{"compound": "4H-CdI2", "method": "r2SCAN+D3(BJ)", "unit cell volume (6 atoms) [Å³]": 216.8}
{"compound": "In3RuSc12", "space_group": "P4/mmm", "method": "r²SCAN", "unit cell volume (Z = 1) [Å³]": 357.6, "volume per atom [Å³]": 22.35}
{"compound": "ZrAs", "space_group": "Pnma", "method": "GGA-PBE", "volume of the conventional unit cell (8 atoms) [Å³]": 155.0}
{"compound": "La3O", "space_group": "I4/mmm", "method": "r²SCAN", "conventional cell volume [Å³]": 226.6, "number of atoms in the cell": 8}